Calculated properties

With r2SCAN+rVV10 with HSE06 band edges, we obtain for Si on Sb's site in SrSb2F12 (space group P-1) (remark: further charges may be stable) an E(-/0) - E_VBM of 4.11 eV and an E_CBM - E(-/0) of 3.13 eV. Calculations on an oxygen self-interstitial (O_{i}) in alpha-pentalithium aluminate with r2SCAN with HSE06 band edges yield an E(0/+) - E_VBM of 0.82 eV, an E_CBM - E(0/+) of 5.81 eV, an E(-/0) - E_VBM of 3.75 eV, an E_CBM - E(-/0) of 2.87 eV, an E(2-/-) - E_VBM of 4.09 eV and an E_CBM - E(2-/-) of 2.54 eV. With r2SCAN+rVV10 with HSE06 band edges, we obtain for a titanium substitutional on tantalum (TiTa) in Ta2PdS6 (space group C2/m) an E(-/0) - E_VBM of 0.01 eV and an E_CBM - E(-/0) of 0.29 eV. With hybrid DFT (HSE06), we obtain for a platinum-on-lanthanum antisite (PtLa) in BaLa2PtO5 (space group P4/mbm) an E(3-/2-) - E_VBM of 2.07 eV and an E_CBM - E(3-/2-) of 1.60 eV. With hybrid DFT (HSE06), we obtain for a tin self-interstitial (Sn_{i}) in chalcopyrite cadmium tin arsenide (remark: further charges may be stable) an E(+/2+) - E_VBM of 0.27 eV, an E_CBM - E(+/2+) of 0.01 eV, an E(0/+) - E_VBM of 0.28 eV and an E_CBM - E(0/+) of 0.00 eV. With hybrid DFT (HSE06), we obtain for a bismuth substitutional on lead (BiPb) in cerussite (lead carbonate) (space group Pnma) (remark: further charges may be stable) an E(-/+) - E_VBM of 3.74 eV and an E_CBM - E(-/+) of 0.89 eV. With r2SCAN with HSE06 band edges, we obtain for an oxygen self-interstitial (O_{i}) in ferroelectric lithium niobate (remark: further charges may be stable) an E(+/2+) - E_VBM of 1.51 eV, an E_CBM - E(+/2+) of 3.52 eV, an E(0/+) - E_VBM of 1.75 eV, an E_CBM - E(0/+) of 3.28 eV, an E(2-/0) - E_VBM of 2.78 eV and an E_CBM - E(2-/0) of 2.25 eV. With r2SCAN+rVV10 with HSE06 band edges, we obtain for Dy replacing Cu in CuRb₂Se₄Ta (space group Fddd, No. 70) (remark: 4f levels left out) an E(0/+) - E_VBM of 1.21 eV, an E_CBM - E(0/+) of 1.70 eV, an E(-/0) - E_VBM of 2.46 eV and an E_CBM - E(-/0) of 0.44 eV. With r2SCAN with HSE06 band edges, we obtain for a magnesium substitutional on gallium (MgGa) in ZnGaAlO4 (space group Imma) (remark: further charges may be stable) an E(-/0) - E_VBM of 1.14 eV and an E_CBM - E(-/0) of 3.96 eV. With DD-RSH-CAM, we obtain for a bromine self-interstitial (Br_{i}) in Li2MgBr4 (space group Cmmm) (remark: further charges may be stable) an E(0/+) - E_VBM of 3.06 eV, an E_CBM - E(0/+) of 4.41 eV, an E(-/0) - E_VBM of 3.78 eV and an E_CBM - E(-/0) of 3.69 eV. Calculations on Sb on Ge's site in Ag2MgGeS4 (space group I-4) with r2SCAN with HSE06 band edges yield an E(0/+) - E_VBM of 1.35 eV, an E_CBM - E(0/+) of 1.08 eV, an E(-/0) - E_VBM of 1.79 eV and an E_CBM - E(-/0) of 0.64 eV. Calculations on a niobium substitutional on titanium (NbTi) in ordered inverse spinel magnesium orthotitanate with DD-RSH-CAM yield an E(0/+) - E_VBM of 5.23 eV and an E_CBM - E(0/+) of 1.88 eV. Calculations on a cadmium vacancy (VCd) in Cu2CdGeTe2S2 (space group C2) with r2SCAN with HSE06 band edges yield an E(-/0) - E_VBM of 0.07 eV, an E_CBM - E(-/0) of 0.97 eV, an E(2-/-) - E_VBM of 0.14 eV and an E_CBM - E(2-/-) of 0.90 eV. With r2SCAN with HSE06 band edges, we obtain for a gallium substitutional on germanium (GaGe) in GeSi7 (space group P-43m) an E(-/0) - E_VBM of 0.05 eV and an E_CBM - E(-/0) of 0.92 eV. Calculations on a strontium substitutional on silver (SrAg) in β-silver aluminate with r2SCAN with HSE06 band edges yield an E(0/+) - E_VBM of 2.32 eV and an E_CBM - E(0/+) of 0.07 eV. Calculations on a nitrogen vacancy (VN) in Cs(NH3)NH2 (space group Pnma) (Wyckoff site 4c, atomic coordinates 0.49, 0.25, 0.74) with r2SCAN with HSE06 band edges (remark: further charges may be stable) yield an E(0/+) - E_VBM of 3.81 eV and an E_CBM - E(0/+) of 0.12 eV.